Within HISS, CaAlGaPo4 (No. 23) is found to have a cell volume (14 atoms) of 477.8 Å³.